CrSnO2 in P6_3/mmc, spins up-down-up-down; r²SCAN+SOC; net magnetic moment μ 0.00 μB/atom
Y3CuGeSe7 in P63; r2SCAN meta-GGA; Se 4p orbital occupancy per atom 4.6; occupied Se 4p band center relative to the valence band maximum -2.60 eV
La2AgZn3Ga4 in P-4m2; r2SCAN meta-GGA; reflectivity (450 nm) 55 %; reflectivity (550 nm) 57 %; reflectivity (633 nm) 57 %; reflectivity (650 nm) 57 %
MgMnGa2O6 in R3; r²SCAN+U; F_vib(50 K) 75 meV/atom; F_vib(100 K) 75 meV/atom; F_vib(200 K) 69 meV/atom; F_vib(298 K) 57 meV/atom; F_vib(600 K) -14 meV/atom; F_vib(1000 K) -164 meV/atom
tantalum disilicide (10-10)/Bi2OS2(001) interface; r²SCAN+rVV10 (remark: this method failed a lab check: work of separation); ideal work of separation (W_sep) 1.36 J/m^2
La2InSb4 in P-4m2; r²SCAN+rVV10; formation enthalpy -0.92 eV per atom
BaPr2Sc2O7 in P42/mnm, O vacancy, site 8j at 0.31 0.31 0.29, in the growth that favours it most; r²SCAN with HSE06 band edges (remark: further charges may be stable); formation energy (EF = Eg/2) -1.36 eV
Ba2Mg3Si in R-3m; GGA-PBEsol; minimum optical phonon frequency ω_min at the Γ point (imaginary modes negative) 62.88 1/cm; e-ph resistivity at 300 K (I ∥ ab) 82.02 micro-ohm cm; phonon resistivity ρph parallel to c at T = 300 K 31.89 micro-ohm cm; electron-phonon coupling parameter 0.577; electronic mean free path at T = 300 K 3.888 nm
KAsP2O8 in P-3; HSE06 hybrid DFT; calculated E_gap 5.48 eV
Fe2B7 in Pbam; HSE06 hybrid DFT; calculated E_gap 0.00 eV
Cd3Mn2Te5 in I-4m2; r²SCAN+rVV10 (remark: without LO-TO splitting); top zone-centre optical mode 198 1/cm
MgZnPdF6 in P-31c; r²SCAN and HSE06; wavenumber ν̃ of the most intense IR line 394 1/cm; integrated molar absorption coefficient of the strongest IR band 858 km/mol; infrared intensity sum 2325 km/mol; highest polar LO phonon frequency 550 1/cm